Within r2SCAN meta-GGA, the DyPdZn(11-21) surface (space group P-62m, no. 189) (top layer PdZn, then Dy and, on the other side, top layer 2 Pd, then 2 Dy) is found to have an average surface energy of 1.19 J/m2 and an azimuthally averaged mean surface stress (tensile > 0) of 0.8 N/m.
Within r2SCAN + SOC, LuFe₄Ge₂ (space group Pnnm, no. 58) is found to have a net spin magnetization of 1.09 T.
P-type carriers in Cu₂HgGeSe₂S₂ (space group C2, no. 5) was studied in r2SCAN + SOC (remark: The undoped crystal's own electrons and holes change the coefficient by 10 μV/K or more up to 10¹⁹ per cm³ at 300 K, up to 10²⁰ at 600 K and up to 10²⁰ at 900 K, and the second set's often at heavier doping and lower temperature too. Those values, of which some even have their sign reversed, hang on the gap, and on giving electrons and holes the same relaxation time. r2SCAN usually makes a gap too narrow. HSE06 gives these bands a gap of 0.74 eV), where its S (300 K, doping 1e+18 cm⁻³) equals 1 uV/K, its S (300 K, doping 1e+19 cm⁻³) equals 281 uV/K, its S (300 K, doping 1e+20 cm⁻³) equals 169 uV/K and its S (300 K, doping 1e+21 cm⁻³) equals 66 uV/K.
InGaS₃ (space group P1, no. 1) was studied in r2SCAN+rVV10, where its convex hull distance ΔE_hull equals 51 meV atom⁻¹, its atomization energy per atom equals 3.73 eV per atom and its ρ equals 4.09 g/cm³.